| compound | space group | method | magnetic moment per formula unit [μB] |
|---|---|---|---|
| K₂Al₂O₃F₂ | C2/m | r2SCAN | 0.00 |